Computed values

Cd (#225)
functional: GGA-PBE
volume of the conventional unit cell: 92.11 Å³
number of atoms in the cell: 4
volume per atom: 23.03 Å³

AgTiNbO₅ (#12)
functional: r²SCAN
volume of the conventional unit cell: 447.7 Å³
number of atoms in the cell: 32

CsSnCl₂Br perovskite (#123)
functional: GGA-PBEsol
volume of the conventional unit cell: 177.3 Å³
number of atoms in the cell: 5

ZrTa₂C₃ (#71)
functional: r²SCAN
volume of the conventional unit cell (12 atoms): 140.4 Å³

ordered W₀.₅Mo₀.₅Te₂ (#31)
functional: PBE+D3(BJ)
volume of the conventional unit cell (12 atoms): 293.8 Å³

La₂NiSb (#62)
functional: HSE12
volume of the conventional unit cell (16 atoms): 442.7 Å³

Pd₂PtB₂ (#5)
functional: HSE
volume of the conventional unit cell: 240.2 Å³
number of atoms in the cell: 20

B2 TiRu
functional: GGA-PBEsol
volume of the conventional unit cell: 28.25 Å³
number of formula units Z: 1

MnCo₃ (#59)
functional: r²SCAN
volume of the conventional unit cell: 93.12 Å³
number of atoms in the cell: 8
volume per atom: 11.64 Å³

Ba₂N (#166)
functional: DFT-LDA
volume of the conventional unit cell (hexagonal axes, Z = 3): 278.7 Å³

WB₂ (#166)
functional: MACE-MPA-0 (machine-learned potential)
volume of the conventional unit cell (hexagonal axes, Z = 6): 167.5 Å³

In₃GaTe₄ (#2)
functional: PET-OMat-S (machine-learned potential)
volume of the conventional unit cell: 241.4 Å³
number of formula units Z: 1

Ru2PtAl3 (Cmmm)
functional: r²SCAN
volume of the conventional unit cell (12 atoms): 161.6 Å³
volume per atom: 13.47 Å³

wurtzite AlAs
functional: GGA-PBEsol
volume of the conventional unit cell: 91.84 Å³
number of formula units Z: 2

Ti₂CrH₂ (#139)
functional: GGA-PBEsol
volume of the conventional unit cell: 96.28 Å³
number of formula units Z: 2

Ti₂As (#189)
functional: optB88-vdW
volume of the conventional unit cell: 145.2 Å³
number of atoms in the cell: 9
volume per atom: 16.13 Å³

Ag₃InSnBi (#146)
functional: GGA-PBEsol
volume of the conventional unit cell (hexagonal axes): 392.5 Å³
number of atoms in the cell: 18

V₄AgAuS₈ (#8)
functional: PET-MAD-S 1.6 (machine-learned potential)
volume of the conventional unit cell (Z = 2): 538.5 Å³

Tm₄PtGe₃ (#25)
functional: r²SCAN
volume of the conventional unit cell (8 atoms): 173.1 Å³

CuPt-ordered GaAlAs₂ (#160)
functional: GGA-PBEsol
volume of the conventional unit cell (hexagonal axes): 273.1 Å³
number of formula units Z: 3
volume per atom: 22.76 Å³

TmNi₂In (#51)
functional: r²SCAN
volume of the conventional unit cell (Z = 2): 137.0 Å³
volume per atom: 17.12 Å³

Sc₃SiO (#221)
functional: rMS-RPBEl
volume of the conventional unit cell: 82.19 Å³
number of atoms in the cell: 5

SnP (#160)
functional: r2SCAN+D3(BJ)
volume of the conventional unit cell (hexagonal axes, 12 atoms): 317.8 Å³
volume per atom: 26.48 Å³

KNaCd₃O₄ (#8)
functional: r²SCAN
volume of the conventional unit cell (18 atoms): 300.8 Å³

CuF₂ (#141)
functional: r²SCAN
volume of the conventional unit cell: 149.2 Å³
number of atoms in the cell: 12

GeSn2N4 (Pm)
functional: PET-OMAD-S (machine-learned potential)
volume of the conventional unit cell: 206.3 Å³
number of formula units Z: 2

SiSeS (P21/c)
functional: optB86b-vdW
volume of the conventional unit cell (Z = 4): 298.8 Å³
volume per atom: 24.90 Å³

Sr₂OTe (#129)
functional: HSE
volume of the conventional unit cell: 217.4 Å³
number of formula units Z: 2

RbSb(BO₃)₂ (#166)
functional: r²SCAN
volume of the conventional unit cell (hexagonal axes): 395.4 Å³
number of formula units Z: 3

Ag3Sn5Bi2 (P3m1)
functional: r2SCAN+rVV10
volume of the conventional unit cell (80 atoms): 2326 Å³

beta-SnF₂ (#19)
functional: GGA-PBEsol
volume of the conventional unit cell: 205.7 Å³
number of formula units Z: 4
volume per atom: 17.14 Å³

Pd₄Co₄Si₃Ge (#6)
functional: PET-OMat-S (machine-learned potential)
volume of the conventional unit cell: 154.1 Å³
number of atoms in the cell: 12